Simulation summary

## orthorhombic Ta2NbAsP2 [Amm2]
optB88-vdW results
remark: doubtful: it includes the strain energy of another functional's geometry
formation enthalpy: -0.80 eV per atom

## TiMnPt2Si2 [Pmn21]
r²SCAN results
calculated VBM–CBM gap: 0.00 eV

## Rb6PbF12 [R-3]
HSE results
calculated VBM–CBM gap: 0.00 eV

## monoclinic NaFe3(SO4)2(OH)6 [C2]
r²SCAN+U results
paramagnetic Curie–Weiss temperature: -443 K
lab value: NaFe3(SO4)2(OH)6 (jarosite, R-3m): Curie-Weiss temperature = -825 K (DC magnetic susceptibility)

## orthorhombic BaAu2SnS4 [I222]
r²SCAN+rVV10 results
linear pressure coefficient of Eg: -134 meV/GPa
calculated change in band gap per unit volumetric strain: 4.57 eV
calculated rate of change of the minimum vertical gap with the natural logarithm of volume: 4.53 eV
bulk modulus −V(∂P/∂V): 34.1 GPa

## farringtonite (Mg3(PO4)2), holes
HSE06 + spin-orbit coupling results
remark: The holes are so heavy that they may hop rather than move in bands, which the calculation assumes
largest ratio of power factor to scattering time at 300 K: 14 ×10¹⁰ W/(m K² s)
largest ratio of power factor to scattering time at 600 K: 18 ×10¹⁰ W/(m K² s)
largest ratio of power factor to scattering time at 900 K: 16 ×10¹⁰ W/(m K² s)

## Rb3CdNp2O9 [P-3m1]
r²SCAN results
average volume per atom: 15.8 Å³/atom

## monoclinic Ca2MnTiO6 [P21/c]
HSE results
high-frequency dielectric constant: 5.74
refr. index: 2.40
birefringence magnitude: 0.014
below-gap reflectance: 0.169
αel: 15.7 Å³ per formula unit

## trigonal SiAs4Te7 [P-3m1]
r²SCAN+rVV10 results
conduction-band effective mass parallel to the ab plane: 0.091 m_0
me* along c: 0.28 m_0

## 3R-MoS2 [R3m], +1.2% shear strain between [1-100] and [0001]
GFN1-xTB (tight binding) results
remark: doubtful: it relaxed to a cell whose proportions differ from the given one's by over 8%
softest optical mode frequency at q = 0 (negative if unstable): 239.7 1/cm

## tetragonal GeO [I4/m]
HSE results
calculated VBM–CBM gap: 2.23 eV

## triclinic Ag3Cu3P2S8 [P1], As-for-S substitution, site 1a at 0.86 0.82 0.28
r²SCAN with HSE06 band edges results
remark: further charges may be stable
number of unpaired electrons (q = 0): 1
number of unpaired electrons (q = -1): 0.00

## orthorhombic Ca2Pd2Si [Immm]
r²SCAN results
G: 34.2 GPa
elastic modulus: 89.2 GPa
Poisson's ratio σ: 0.30
mass per unit volume: 5.15 g/cm³
bulk modulus −V(∂P/∂V): 73.6 GPa
elastic anisotropy index Aᵁ: 0.84

## chalcopyrite In0.5Al0.5As [I-42d], As antisite on the Al site
r²SCAN+rVV10 with HSE06 band edges results
(1+/2+) defect level above the top of the valence band: 0.54 eV
(1+/2+) defect level below the bottom of the conduction band: 1.10 eV
(0/1+) defect level above the top of the valence band: 0.95 eV
(0/1+) defect level below the bottom of the conduction band: 0.68 eV

## double perovskite Ba2TmRuO6
r²SCAN results
CBM effective mass: 0.87 m_0

## orthorhombic Si7O4N6 [Cmc21]
r²SCAN results
mass per unit volume: 2.72 g/cm³
atomization energy per atom: 6.09 eV per atom

## monoclinic Na3Ca2WO6 [C2/m], at 600 K
r²SCAN+U results
isochoric heat capacity Cv: 3.09 MJ/(m³ K)

## tetragonal Cs2PbH4 [I4/mmm]
PET-MAD-S 1.6+D3(BJ) (machine-learned potential) results
softest optical mode frequency at q = 0 (negative if unstable): -857.2 1/cm

## orthorhombic KAgZrSe3 [Cmcm]
r²SCAN+rVV10 results
average QTAIM atomic volume of K: 20.7 Å3
average QTAIM atomic volume of Ag: 19.7 Å3
average QTAIM atomic volume of Zr: 13.8 Å3
average QTAIM atomic volume of Se: 31.9 Å3

## Ge5C7 [Cm]
r²SCAN results
formation enthalpy: 1.00 eV per atom

## tetragonal Bi2O3 [P-421c]
r²SCAN + spin-orbit coupling results
spin splitting ΔEVB: 8 meV
valence-band spin-splitting strength αv: 0.13 eV Å
spin splitting ΔCB: 11 meV
spin-splitting parameter α of the conduction band: 0.34 eV Å

## hexagonal ScNi2Sn [P63/mmc]
r²SCAN results
G: 57.3 GPa
elastic modulus: 151 GPa
Poisson's ratio σ: 0.32
mass per unit volume: 7.56 g/cm³
bulk modulus −V(∂P/∂V): 137 GPa
elastic anisotropy index Aᵁ: 0.66

## orthorhombic C5H4N2O2 [Pnma]
HSE results
calculated smallest direct band-gap energy Eg,dir: 4.02 eV
calculated Eg^SOC: 3.94 eV

## tetragonal Al3AsSb2 [I-4m2], +3% uniaxial strain along [001]
GGA-PBEsol results
remark: without LO-TO splitting
highest Γ-point phonon frequency: 349 1/cm